Computed values

Calculations on the (112) surface of CdSnSb2 (space group I-42d) with r2SCAN+rVV10 yield a surface energy γ of 0.61 J m-2.
With DFT-r2SCAN, we obtain for the (100) surface of Mn4RuGa5 (space group P4/m) a surface energy γ of 1.32 J m-2.
Calculations on a (111) slab of zinc aluminum selenide (ZnAl2Se4) (space group Fd-3m) with DFT-r2SCAN (remark: may be polar) yield a surface energy γ of 0.93 J m-2.
Calculations on a BaZn3Sn(110) slab (space group I4mm) with DFT-r2SCAN yield a surface energy γ of 0.61 J m-2.